DFT results

We ran PET-OMat-S (machine-learned potential) on Ga3BP3Sb (space group Amm2) and found that its conventional cell volume (16 atoms) is 324.3 Å³.
We ran DFT (PBE) on Mg2SeS (space group I-42d) and found that its cell volume V is 399.0 Å³ and its number of formula units Z is 4.
When Bi2Sb2Se3Te3 (space group Cm) is calculated with DFT (PBE), the unit-cell volume is 663.8 Å³ and the number of formula units Z is 2.
We ran r2SCAN meta-GGA on L12 AuPd3 and found that its conventional cell volume (Z = 1) is 62.40 Å³.
We ran DFT (PBEsol) on GaAlPSb (space group Pmm2) and found that its cell volume is 97.34 Å³ and its number of formula units Z is 1.
When InGaAl2N4 (space group I-42m) is calculated with PBE+D3(BJ), the unit cell volume is 190.6 Å³ and the number of formula units Z is 2.
When CuCr2O4 (space group I41/amd) is calculated with r²SCAN+U, the volume of the conventional unit cell (Z = 4) is 284.5 Å³.
When Mg4B6O12Se (space group I-43m) is calculated with r2SCAN meta-GGA, the unit cell volume (46 atoms) is 461.8 Å³.
We ran MACE-MPA-0+D3(BJ) (machine-learned potential) on orthorhombic ZnSiN2 (space group Pna21) and found that its unit cell volume (16 atoms) is 166.3 Å³.
When Sr2TiSnO6 (space group Fm-3m) is calculated with PET-MAD-S 1.6 (machine-learned potential), the cell volume (40 atoms) is 506.9 Å³ and the volume per atom is 12.67 Å³.
When KRuSe2 (space group R3m) is calculated with mBEEF, the cell volume (hexagonal axes, 12 atoms) is 275.9 Å³.
We ran HSE03 on CuAl2-type Fe2B and found that its conventional cell volume (Z = 4) is 114.4 Å³ and its volume per atom is 9.531 Å³.